Computed values

formula  symmetry  system  method  result
tetragonal AuAl$_3$In$_2$Se$_8$  P$\bar{4}$, tetragonal  using the AgAl$_3$In$_2$Se$_8$ cell parameters  evGW0@r2SCAN  onset of strong absorption (10 per μm) 3.242 eV; reflectance at 589 nm 22.54 %; refractive index at 589 nm 2.795; extinction coefficient at 589 nm 0.177; refractive index at 193 nm 2.568; extinction coefficient at 193 nm 1.584
trigonal Sc$_3$MgCu$_8$  P3m1, trigonal  -  r2SCAN  states at the Fermi level per eV per atom of its element (Sc 3d) 1.01; states at the Fermi level per eV per atom of its element (Cu 3d) 0.13
rhombohedral Au$_2$SbSe  R$\bar{3}$m, rhombohedral  -  r2SCAN  volume 21.7 Å³ per atom
chalcopyrite Ga$_2$AsP  -  O$_{\mathrm{As}}$ center, growth conditions most conducive to defect formation  r2SCAN with HSE06 band edges  formation energy with Fermi level at valence band top (charge +1) 1.33 eV; formation energy with Fermi level at valence band top (charge 0) 2.51 eV; formation energy with Fermi level at valence band top (charge -1) 3.47 eV; formation energy with Fermi level at valence band top (charge -2) 5.86 eV; formation energy with Fermi level at valence band top (charge -3) 7.94 eV